Calculations on MgSn3Te4 (space group Pm-3m) with r2SCAN yield an atomic volume of 30.9 Å^3/atom.